{"compound": "tetragonal ordered AlSb0.5P0.5", "space_group": "I-42d, No. 122", "method": "r2SCAN, at 300 K with vibrations", "r2SCAN volume at 300 K including vibrational effects [Å³ per atom]": 24.71}